Formula  Symmetry  System  Theory  Remark  Result  experiment
Au(111) on top of C(001) (diamond structure)  -  -  r²SCAN+rVV10  this method failed its lab check  work of separation (WoS) 2.31 J/m2; work of adhesion (limited to the metal's work of cohesion) 2.31 J/m2; Young's contact angle 27 °  Au on C (diamond): work of adhesion 0.12 J/m² (liquid metal, contact angle)
Al₅C₃N  No. 186  -  r²SCAN  signs depend on the cell's orientation  lattice-mediated part of the Pockels coefficient r33 -1.13 pm/V; lattice-mediated part of the Pockels coefficient r13 -0.15 pm/V; lattice-mediated part of the Pockels coefficient r51 0.00 pm/V  -
PbSn₂ZnS₄  No. 8  ε_biax = +3% in the (100) plane  r²SCAN+SOC  -  theoretical bandgap 1.4 eV  -
C6F4I2  P21/c  -2% biaxial strain in the (001) plane  HSE06+D3  -  maximum distance from F to its first-shell neighbors 1.337 Å  -
Mg₉V₁₀O₂₄  No. 2  -  r²SCAN+U  -  net spin moment 0.0 μB per atom  -
BaRu₄B₄  No. 86  -  r²SCAN  -  atomic volume 13 Å^3/atom  -
Cs2Pt3US6  Fmmm  -  r²SCAN+rVV10  -  unsigned on-site spin magnetic moment (U, w/ SOC) 1.71 Bohr magnetons; total spin magnetization with SOC 1.89 μB per formula unit  -
NaAgZr2F11  P-1  -  r²SCAN  -  elastic constant C45 -9.1 GPa; elastic constant C46 0.6 GPa; elastic constant C56 -14.9 GPa  -
ordered In₀.₈Al₀.₂P  No. 119  -  r²SCAN+D3(BJ)  doubtful: it includes the strain energy of another functional's geometry  E_form -0.4 eV/atom  -
Bi₂O₂(SO₄)  No. 15  F incorporated on the O sublattice (F_O), Wyckoff position 8f (0.25, 0.47, 0.62)  r²SCAN with HSE06 band edges  -  unpaired electron number in the q = +1 state 0.00; unpaired electron number in the q = 0 state 1; unpaired electron number in the q = -1 state 0.00  -
marinite Li₂Co(SO₄)₂  -  -  r²SCAN+U shifted to the HSE06 gap  -  threshold energy for direct absorption of 1 per micrometer 5.42 eV; theoretical absorption threshold measured from the band-gap energy 0.43 eV; threshold energy for direct absorption of 10 per micrometer 6.75 eV; α_direct at λ = 589 nm 0.00 per μm; limiting efficiency of a 0.5-micrometre-thick solar cell based on the direct absorption spectrum 0.0 %  -
HfTiGe  No. 189  -  r²SCAN  -  unscreened Drude plasma energy 2.74 eV; unscreened plasma energy (minimum over polarisation directions) 1.82 eV; energy of the lowest plasmon mode 18.40 eV; −ε1/ε2 at 633 nm 0.06; solar absorptance αs (opaque) 46 %; visible light transmittance of a 10 nm film 30 %  -
Ca₃Cu₂Zn₂As₄  No. 164  -  r²SCAN with spin–orbit coupling  The undoped crystal's own electrons and holes change the coefficient by 10 μV/K or more up to 10¹⁸ per cm³ at 300 K, up to 10¹⁹ at 600 K and up to 10²⁰ at 900 K, and the second set's often at heavier doping and lower temperature too. Those values hang on the gap, and on giving electrons and holes the same relaxation time. r2SCAN usually makes a gap too narrow. HSE06 gives these bands a gap of 0.61 eV  intrinsic thermopower at 600 K with a scattering rate proportional to the density of states 69 μV/K; intrinsic thermopower at 900 K with a scattering rate proportional to the density of states 113 μV/K  -
ScRhAu₂  No. 119  -  r²SCAN  -  Drude plasma energy ħΩ_p 4.33 eV; Fermi velocity vF (rms) 5.41 ×10⁵ m/s; electrical resistivity times electron MFP 14.9 ×10⁻¹⁶ Ω m²; smallest principal plasma frequency 3.80 eV; maximum Drude plasma frequency 5.23 eV; resistivity–mean free path product along the best axis 11.1 ×10⁻¹⁶ Ω m²  -
Mo(110) on top of NiSi(011) (MnP structure)  -  -  r²SCAN+rVV10  -  metal–substrate distance 1.73 Å  -
Ti₂FeB₂  No. 127  -  r²SCAN  -  net spin moment 0.0 μB per atom  -